Computed values

| Crystal | Symmetry | Method | Result |
|---|---|---|---|
| tetragonal SrPdSn3 | I4mm | r2SCAN+rVV10+SOC | unit cell volume (10 atoms) 259.4 Å³ |
| BiSbAs2 | Pm | r2SCAN+rVV10 | unit cell volume 108.4 Å³; number of formula units Z 1; volume per atom 27.09 Å³ |
| cubic RuSi2 | Fm-3m | PBEsol | unit cell volume (12 atoms) 178.6 Å³; volume per atom 14.88 Å³ |
| Ag4Cu | P4/mmm | PET-MAD-S 1.6 (machine-learned potential) | unit cell volume (Z = 2) 162.1 Å³ |
| TaNb5Cd4 | Cmmm | PBEsol | unit cell volume 373.8 Å³; number of atoms in the cell 20 |
| rhombohedral AgSbTe2 | - | PBEsol | unit cell volume (hexagonal axes) 323.5 Å³; number of atoms in the cell 12 |
| tetragonal AlTaO4 | I4_1md | r²SCAN | unit cell volume 247.4 Å³; number of formula units Z 4 |
| triclinic Cu2ZrGeO6 | P-1 | r²SCAN | unit cell volume 840.8 Å³; number of atoms in the cell 80; volume per atom 10.51 Å³ |
| cubic AlTe | Fm-3m | OFR2 | unit cell volume (Z = 4) 194.5 Å³ |
| triclinic C5H4N2O3Se2 | P-1 | r2SCAN+D3(BJ) | unit cell volume (Z = 2) 372.8 Å³; volume per atom 11.65 Å³ |
| monoclinic Li2In2GeSe6 | Cc | HSE06+D3 | unit cell volume 1071 Å³; number of atoms in the cell 44 |
| tetragonal MnFeCo2Al3 | I4mm | r²SCAN | unit cell volume 165.9 Å³; number of formula units Z 2 |
| monoclinic Nb2WSeS5 | Cm | r2SCAN+rVV10 | unit cell volume 350.6 Å³; number of atoms in the cell 18 |
| trigonal PbScPuO6 | P-31c | r²SCAN | unit cell volume 274.3 Å³; number of atoms in the cell 18 |
| rhombohedral NaScF4 | R-3m | SCAN | unit cell volume (hexagonal axes, Z = 3) 214.1 Å³ |
| orthorhombic La2InAl2Sb | Imm2 | PBE | unit cell volume 327.2 Å³; number of atoms in the cell 12; volume per atom 27.26 Å³ |